First-principles data

PET-OMAD-S (machine-learned potential) gives body-centered cubic V a unit cell volume (2 atoms) of 25.88 Å³ and a volume per atom of 12.94 Å³.
PET-OMAD-S (machine-learned potential) gives rhombohedral ordered AlP0.75Sb0.25 (No. 160) a unit cell volume (hexagonal axes) of 535.8 Å³, a number of atoms in the cell of 24 and a volume per atom of 22.32 Å³.
r2SCAN+rVV10 gives tetragonal In3AsS6 (No. 92) a unit cell volume (Z = 8) of 1897 Å³.
PET-OMAD-S (machine-learned potential) gives cubic GaSc3N4 (No. 215) a unit cell volume of 107.8 Å³ and a number of formula units Z of 1.
SevenNet-0 (machine-learned potential) predicts that tetragonal La5TiIn2N2 (No. 139) has a unit cell volume (20 atoms) of 493.0 Å³.
DFT-PBE gives ilmenite-type ZnSnO3 (No. 148) a unit cell volume (hexagonal axes) of 358.0 Å³ and a number of formula units Z of 6.
DFT-PBEsol gives cubic MgPtNiIn (No. 216) a unit cell volume of 247.3 Å³ and a number of atoms in the cell of 16.
DFT-PBEsol predicts that orthorhombic NiBi3 (No. 62) has a unit cell volume (16 atoms) of 406.7 Å³.